DFT results

- SbB2O4F (P32): r2SCAN constant-volume heat capacity at 50 K 18.4 J/(mol K), constant-volume heat capacity at 100 K 45.6 J/(mol K), constant-volume heat capacity at 200 K 85.6 J/(mol K), constant-volume heat capacity at 298 K 117.6 J/(mol K), constant-volume heat capacity at 600 K 167.2 J/(mol K), constant-volume heat capacity at 1000 K 186.4 J/(mol K)
- orthorhombic K₂HgCl₄·H₂O (Pbam): r2SCAN constant-volume heat capacity at 50 K 92 J/(mol K), constant-volume heat capacity at 100 K 153 J/(mol K), constant-volume heat capacity at 200 K 192 J/(mol K), constant-volume heat capacity at 298 K 206 J/(mol K), constant-volume heat capacity at 600 K 222 J/(mol K), constant-volume heat capacity at 1000 K 230 J/(mol K)
- rhombohedral Mg₃Ni₃MnO₈ (R3̄m): r2SCAN+U constant-volume heat capacity at 50 K 16 J/(mol K), constant-volume heat capacity at 100 K 80 J/(mol K), constant-volume heat capacity at 200 K 210 J/(mol K), constant-volume heat capacity at 298 K 280 J/(mol K), constant-volume heat capacity at 600 K 346 J/(mol K), constant-volume heat capacity at 1000 K 363 J/(mol K)
- D024 ZrPd₃ (P6₃/mmc): r2SCAN constant-volume heat capacity at 50 K 30.4 J/(mol K), constant-volume heat capacity at 100 K 69.6 J/(mol K), constant-volume heat capacity at 200 K 90.8 J/(mol K), constant-volume heat capacity at 298 K 95.6 J/(mol K), constant-volume heat capacity at 600 K 98.8 J/(mol K), constant-volume heat capacity at 1000 K 99.2 J/(mol K)
- cubic AgInCr₄S₈ (F4̄3m): r2SCAN constant-volume heat capacity at 50 K 57 J/(mol K), constant-volume heat capacity at 100 K 155 J/(mol K), constant-volume heat capacity at 200 K 270 J/(mol K), constant-volume heat capacity at 298 K 309 J/(mol K), constant-volume heat capacity at 600 K 339 J/(mol K), constant-volume heat capacity at 1000 K 346 J/(mol K)
- luzonite-type Ga₀.₇₅Al₀.₂₅As: r2SCAN constant-volume heat capacity at 50 K 12.4 J/(mol K), constant-volume heat capacity at 100 K 27.6 J/(mol K), constant-volume heat capacity at 200 K 41.4 J/(mol K), constant-volume heat capacity at 298 K 45.8 J/(mol K), constant-volume heat capacity at 600 K 48.8 J/(mol K), constant-volume heat capacity at 1000 K 49.4 J/(mol K)
- K2Ti4O9 (C2/m): r2SCAN constant-volume heat capacity at 50 K 42 J/(mol K), constant-volume heat capacity at 100 K 118 J/(mol K), constant-volume heat capacity at 200 K 228 J/(mol K), constant-volume heat capacity at 298 K 285 J/(mol K), constant-volume heat capacity at 600 K 345 J/(mol K), constant-volume heat capacity at 1000 K 363 J/(mol K)
- Ba2LaSbO6 (R-3): r2SCAN constant-volume heat capacity at 50 K 58 J/(mol K), constant-volume heat capacity at 100 K 115 J/(mol K), constant-volume heat capacity at 200 K 178 J/(mol K), constant-volume heat capacity at 298 K 208 J/(mol K), constant-volume heat capacity at 600 K 237 J/(mol K), constant-volume heat capacity at 1000 K 245 J/(mol K)
- NASICON-type RbHf₂(PO₄)₃: r2SCAN constant-volume heat capacity at 50 K 67 J/(mol K), constant-volume heat capacity at 100 K 142 J/(mol K), constant-volume heat capacity at 200 K 241 J/(mol K), constant-volume heat capacity at 298 K 301 J/(mol K), constant-volume heat capacity at 600 K 389 J/(mol K), constant-volume heat capacity at 1000 K 425 J/(mol K)
- orthorhombic RbTbZnTe₃ (Cmcm): r2SCAN+rVV10 constant-volume heat capacity at 50 K 83.4 J/(mol K), constant-volume heat capacity at 100 K 124.8 J/(mol K), constant-volume heat capacity at 200 K 142.8 J/(mol K), constant-volume heat capacity at 298 K 146.4 J/(mol K), constant-volume heat capacity at 600 K 148.8 J/(mol K), constant-volume heat capacity at 1000 K 149.4 J/(mol K)
- tetragonal ZrIn₂ (I4₁/amd): r2SCAN constant-volume heat capacity at 50 K 30.6 J/(mol K), constant-volume heat capacity at 100 K 57.0 J/(mol K), constant-volume heat capacity at 200 K 69.6 J/(mol K), constant-volume heat capacity at 298 K 72.3 J/(mol K), constant-volume heat capacity at 600 K 74.1 J/(mol K), constant-volume heat capacity at 1000 K 74.7 J/(mol K)
- orthorhombic ScIn₂S₄ (Imma): r2SCAN constant-volume heat capacity at 50 K 48.3 J/(mol K), constant-volume heat capacity at 100 K 104.3 J/(mol K), constant-volume heat capacity at 200 K 149.8 J/(mol K), constant-volume heat capacity at 298 K 162.4 J/(mol K), constant-volume heat capacity at 600 K 171.5 J/(mol K), constant-volume heat capacity at 1000 K 173.6 J/(mol K)
- tetragonal In₂TeS₄ (I4/m): r2SCAN+rVV10 constant-volume heat capacity at 50 K 56.0 J/(mol K), constant-volume heat capacity at 100 K 102.9 J/(mol K), constant-volume heat capacity at 200 K 147.0 J/(mol K), constant-volume heat capacity at 298 K 161.0 J/(mol K), constant-volume heat capacity at 600 K 170.8 J/(mol K), constant-volume heat capacity at 1000 K 173.6 J/(mol K)
- orthorhombic La₄O₄Se₂S (Amm2): r2SCAN constant-volume heat capacity at 50 K 67 J/(mol K), constant-volume heat capacity at 100 K 145 J/(mol K), constant-volume heat capacity at 200 K 218 J/(mol K), constant-volume heat capacity at 298 K 245 J/(mol K), constant-volume heat capacity at 600 K 266 J/(mol K), constant-volume heat capacity at 1000 K 272 J/(mol K)
- rhombohedral ZrS₂ (R3̄m): r2SCAN+rVV10 constant-volume heat capacity at 50 K 13.8 J/(mol K), constant-volume heat capacity at 100 K 36.3 J/(mol K), constant-volume heat capacity at 200 K 60.0 J/(mol K), constant-volume heat capacity at 298 K 67.5 J/(mol K), constant-volume heat capacity at 600 K 72.9 J/(mol K), constant-volume heat capacity at 1000 K 74.1 J/(mol K); vs measured: ZrS2 (P-3m1): heat capacity = 68.8 J/(mol K) (298 K)
- triclinic K₂UCl₆ (P1̄): r2SCAN+U constant-volume heat capacity at 50 K 105.3 J/(mol K), constant-volume heat capacity at 100 K 167.4 J/(mol K), constant-volume heat capacity at 200 K 205.2 J/(mol K), constant-volume heat capacity at 298 K 215.1 J/(mol K), constant-volume heat capacity at 600 K 222.3 J/(mol K), constant-volume heat capacity at 1000 K 223.2 J/(mol K)